According to r2SCAN+rVV10, Cs₂SnICl₃ in I4mm has an electron DOS mass mde of 0.84 mₑ, an effective density of states at the conduction band edge at 300 K of 1.9e+19 per cm³, an energy offset of the second conduction band from the first of 0.00 eV, a hole effective mass mp* of 0.24 mₑ, a DOS effective mass m*_DOS (holes) of 0.81 mₑ and a hole effective density of states (Nv) at 300 K of 1.8e+19 per cm³.

According to r2SCAN+rVV10, Cs₃BiO₃ in P2₁3 has an elastic modulus c11 of 28.3 GPa, an elastic modulus c12 of 17.6 GPa and an elastic modulus c44 of 10.7 GPa.

At the r2SCAN+D3(BJ) level, CrO₂Cl₂ in P2₁ shows a V/N of 20.6 Å³ per atom.

According to r²SCAN, Y2HfGe2 in P4/mbm has a calculated band gap of 0.00 eV.

According to r²SCAN, HfZrFeCu in F4̄3m has a ⟨V_Bader⟩(Hf) of 15.3 Å3, a ⟨V_Bader⟩(Zr) of 14.7 Å3, a ⟨V_Bader⟩(Fe) of 19.0 Å3 and a ⟨V_Bader⟩(Cu) of 17.4 Å3.

At the r2SCAN and HSE06 level, Ba₂Ag(PO₄)₂ in C2/m shows an electronic part of the relative permittivity (εel) of 3.05, an ionic permittivity of 4.01, a RI of 1.75, a birefringence Δn of 0.273, a sub-bandgap reflectance of 0.074 and an electronic dipole polarizability of 21.1 Å³ per formula unit.

At the r²SCAN level, NbTe₃ in Cmcm shows a ħω_p of 3.1 eV, an rms Fermi velocity of 0.48 ×10⁶ m/s, a N(EF) for both spins of 0.43 per eV per atom, a λ of 0.49, a transport EPC parameter of 0.48 and a phonon energy at which the cumulative transport electron-phonon coupling reaches half its total of 11 meV.

According to derived from AMSET without the carriers' screening of phonons (r2SCAN's bands fitted to HSE06's, with spin-orbit coupling), and from the phonons' Boltzmann equation (r2SCAN+rVV10), platinum disulfide in P3̄m1 (temperature: 300) has a maximum p-type thermoelectric figure of merit at 600 K (κL scaled from 300 K) of 0.040.

According to r²SCAN, CoAl₅(BO₃)₆ in P1̄ has a V/N of 7.9 Å³ per atom.

According to r²SCAN, Zr₆Ir₅Cu in Immm has a real part of the relative permittivity at 633 nm of -5.7 and an imaginary part of the dielectric function at 633 nm of 15.

According to r²SCAN, Ca₂AgGa₃Al₄ in P4̄m2 has a ρ × λ (worst axis) of 95.2 ×10⁻¹⁶ Ω m².

According to r²SCAN, Sr₂Au₇Ga₂ in C2/m has a real part of the relative permittivity at 633 nm of -11 and an imaginary part of the dielectric function at 633 nm of 10.

At the r2SCAN+rVV10 level, I-4 Ni3P(100) on P42/mnm GeO2(100) (remark: this method failed a lab check: work of separation) shows a W_sep of 1.33 J m⁻².

At the r2SCAN+rVV10 level, a cobalt aluminide (110) coating on TiSi-terminated pentatitanium trisilicide (101̄1) shows a W_sep of 3.20 J m⁻², an adhesion work (no more than twice the surface energy of the metal) of 3.20 J m⁻², a wetting angle of 79 ° and an interface spacing of 1.85 Å.

At the r2SCAN+rVV10 level, RbPaPo₃ in P6₃/mmc shows a L* of 60, a CIE 1976 a* coordinate of 6, a b* (CIELAB color) of 1 and a CIELAB chroma C* of 6.

At the r²SCAN level, ThVO4Br in C2/m shows a per-atom electron population of the occupied Th(6d) states of 1.4, a mean energy of the filled thorium 6d states measured from the valence band edge of -3.98 eV, a per-atom electron population of the occupied Th(5f) states of 0.6, a mean energy of the filled thorium 5f states measured from the valence band edge of -2.96 eV, a per-atom electron population of the occupied V(3d) states of 2.9 and a mean energy of the filled vanadium 3d states measured from the valence band edge of -4.48 eV.

According to r2SCAN+rVV10, Pnma TiSi(210) on I-42m V3S(101) has a W_sep of 3.06 J m⁻² and a closest atomic contact across the interface of 2.33 Å.

At the r²SCAN level, a (100)-oriented Y₂Cr₂CSi₂ surface in C2/m (12.8 Å slab) (remark: doubtful) shows an electronic density of states near the Fermi level (within about 0.2 eV) of 0.388 states/eV per atom, a spin polarization near the Fermi level of 23.84 % and a maximum local spin moment of 3.094 Bohr magnetons.

At the r²SCAN level, the (010) surface of Al2Ge2O7 in P21/c (ending in 2 O over Al, from the bulk band edges) shows a surface ionization potential of 8.27 eV.

According to r²SCAN, a Re₃B/germanium (001) stack has an interface energy of 1.77 J m⁻².

As measured, Ga2O3 (C2/m) has a thermal conductivity of 0.2 W/(cm K), or 20 W/(m K) (β). According to r²SCAN, monoclinic gallium oxide has a lowest Γ-point phonon frequency excluding acoustic modes (imaginary reported as negative) of 111.3 cm^-1, a direction-averaged lattice contribution to the thermal conductivity at 300 K of 17.92 W/m·K and an orientation-averaged phonon thermal conductivity at 300 K for isotopically pure material of 18.10 W/m·K.

At the r2SCAN+rVV10 with HSE06 band edges level, a vacancy on the Hf sublattice in CdI2-type hafnium disulfide (at the allowed chemical potentials that minimize its formation energy) shows a ΔEf(q = +2) with the Fermi energy at the VBM of 2.49 eV, a ΔEf(q = +1) with the Fermi energy at the VBM of 3.17 eV, a ΔEf(q = 0) with the Fermi energy at the VBM of 3.36 eV, a ΔEf(q = -1) with the Fermi energy at the VBM of 4.49 eV, a ΔEf(q = -2) with the Fermi energy at the VBM of 5.22 eV and a ΔEf(q = -3) with the Fermi energy at the VBM of 6.61 eV.

According to r²SCAN, ZnPdO₃ in R3̄ has a ⟨V_Bader⟩(Zn) of 9.1 Å3, a ⟨V_Bader⟩(Pd) of 10.9 Å3 and a ⟨V_Bader⟩(O) of 11.0 Å3.

At the HSE level, Mg₂CuAlTe₄ in I4̄2m shows a formation enthalpy of -0.76 eV atom⁻¹.

According to HSE, K₂CrPuS₄ in P2/m has a calculated smallest direct band-gap energy Eg,dir of 0.94 eV.

According to PET-OMat-S (machine-learned potential), RhAg2Zn4 in I4/mmm has a V/N of 16.6 Å³ per atom.

At the r2SCAN+rVV10 level, Rb2NaPaTe4 in P2/m (at 300 K) shows a phononic part of the thermal conductivity of 1.1 W/m·K, a phonon thermal conductivity of the isotopically pure crystal of 1.1 W/m·K, a phonon thermal conductivity for a grain size of 100 nm of 0.94 W/m·K, a lattice thermal diffusivity of 1.1 mm²/s, a volumetric heat capacity at constant volume of 1.07 MJ/(m³ K) and a heat-capacity-weighted anharmonic phonon linewidth as a percentage of frequency of 3.0.

At the AM05 level, a substitutional C impurity at the N site (next to 3 Ta and 3 Ti) in Ti₃TaAl₂N₂ in P3m1 (site fraction 1/8) shows an electronic density of states near the Fermi level (within about 0.4 eV) of 0.414 states/eV per atom.

According to r²SCAN, Ag2Au6Sb in C2/m has a density of states at the Fermi energy of 0.34 per eV per atom.

At the HSE06, of the electrons alone, at long wavelengths level, CsNaTiO₃ in Cmcm shows a birefringence Δn of 0.178 and a RI of 1.796.

According to ensemble Monte Carlo (on r2SCAN's valleys corrected by HSE06), Ag₂HgSiS₄ in I4̄2m has an electron drift velocity at 100 kV/cm of 1.39 10⁷ cm/s.

At the SevenNet-0 (machine-learned potential) level, TiRu2Ni in I-4m2 shows a G_VRH of 33.94 GPa, a Hill-averaged Young's modulus of 96.75 GPa, an elastic constant C11 of 245.6 GPa, an elastic constant C12 of 204.8 GPa, an elastic constant C13 of 199.7 GPa and an elastic constant C33 of 241.4 GPa.